DFT results

Task: estimate the r²SCAN result for N6 Re2 W1 Zr1 [Ama2, orthorhombic].
Answer: density ρ 10.55 g/cm3, energy above the lowest-energy combination of other phases -124 meV per atom and cohesive energy per atom 6.47 eV atom⁻¹